Simulation summary

Crystal, Symmetry, Theory, Result
BiSbS₃, R3m, PET-OMAD-S+D3(BJ) (machine-learned potential), "volume of the unit cell (hexagonal axes, 15 atoms) 347.6 Å³"
CaLa₂Zn₃, P4/mmm, HSE06 hybrid DFT, cell volume (Z = 1) 160.2 Å³; volume per atom 26.69 Å³
HfTaNi₄Si₄, Cmmm, r2SCAN meta-GGA, volume of the conventional unit cell (20 atoms) 259.5 Å³
alpha-quartz silica, P3₁21, r2SCAN meta-GGA, unit-cell volume 113.6 Å³; number of atoms in the cell 9; volume per atom 12.62 Å³
C6H21BN3P, Cc, rVV10, unit cell volume (128 atoms) 1040 Å³
Sr₃LaScN₄, P2₁/c, r2SCAN meta-GGA, unit cell volume 693.0 Å³; number of formula units Z 4
Mg₂LaPt₂, I4/mmm, DFT (PBEsol), conventional cell volume (Z = 2) 207.0 Å³; volume per atom 20.70 Å³
PbGe₅, Imm2, HSEsol, volume of the unit cell 297.7 Å³; number of atoms in the cell 12
SbAlO₃, R3m, r2SCAN meta-GGA, "unit cell volume (hexagonal axes, 15 atoms) 170.2 Å³"
Hf₂TiN₃, P-3m1, PET-MAD-S 1.6 (machine-learned potential), unit cell volume 65.88 Å³; number of formula units Z 1
arsenic, Pm-3m, r2SCAN meta-GGA, conventional cell volume (1 atom) 19.84 Å³
TlCdBr₃, Pnma, HSEsol, unit cell volume (Z = 4) 586.6 Å³
YAg₂Zn, C2/c, DFT (PBEsol), volume of the conventional unit cell 307.9 Å³; number of atoms in the cell 16; volume per atom 19.24 Å³
TiWPtAl₃, Amm2, GAM, unit-cell volume 180.3 Å³; number of atoms in the cell 12
ThHf₂B₆, P6/mmm, r2SCAN meta-GGA, unit cell volume (9 atoms) 99.18 Å³; volume per atom 11.02 Å³
Ca₂In₃Sn₄, C2/m, r2SCAN meta-GGA, unit cell volume (Z = 2) 486.2 Å³
molybdenum triboride, R-3m, r2SCAN+SOC, "volume of the unit cell (hexagonal axes, 24 atoms) 219.4 Å³"
ZrNbTiN₃, P6₃22, MS-B86bl, conventional cell volume 133.8 Å³; number of formula units Z 2; volume per atom 11.15 Å³
Ga2In3As5, R3m, PET-MAD-S 1.6 (machine-learned potential), cell volume (hexagonal axes) 786.5 Å³; number of atoms in the cell 30
Ni₂AuIn, P4/mmm, DFT (PBEsol), unit cell volume (4 atoms) 56.59 Å³
WN, P63/mmc, DFT (PBE), unit cell volume (4 atoms) 40.44 Å³; volume per atom 10.11 Å³
barium aluminum niobate, Fm-3m, DFT (PBE), unit-cell volume 521.7 Å³; number of atoms in the cell 40; volume per atom 13.04 Å³
SnSiO₄, Cmmm, revTPSS, unit cell volume 121.1 Å³; number of formula units Z 2
La₂Ag₄ZnIn₃, Amm2, HSE06 hybrid DFT, cell volume V (Z = 2) 480.6 Å³; volume per atom 24.03 Å³
Mn₂PtGe, P4/mmm, r2SCAN meta-GGA, cell volume V 59.59 Å³; number of formula units Z 1
KNaS₂O₅, P2₁/m, DFT (PBEsol), volume of the conventional unit cell 326.4 Å³; number of formula units Z 2
Al₂AsP, R3m, MACE-MPA-0+D3(BJ) (machine-learned potential), conventional cell volume (hexagonal axes) 256.2 Å³; number of formula units Z 3
CrSb₂S₄Br, C2/m, r2SCAN meta-GGA, volume of the unit cell 384.0 Å³; number of atoms in the cell 16
Y₂AsTe, R-3m, DFT (PBEsol), cell volume (hexagonal axes) 311.2 Å³; number of atoms in the cell 12; volume per atom 25.93 Å³
BaY₄Si₃O₁₃, P6₃, r2SCAN meta-GGA, cell volume (42 atoms) 538.0 Å³
hexagonal gadolinium oxysulfide, -, MACE-MPA-0 (machine-learned potential), volume of the conventional unit cell 86.61 Å³; number of atoms in the cell 5
Bi₂Te₅, C2/m, HSE06+D3(BJ), volume of the conventional unit cell (14 atoms) 455.1 Å³